Computed values

Within r2SCAN+U, MoVO₅ (P-1) is found to have a mass per unit volume of 3.37 g/cm³.
BSF (Amm2) was studied in HSE06, where its calculated smallest direct gap equals 3.97 eV and its calculated band gap in the presence of spin-orbit coupling equals 3.60 eV.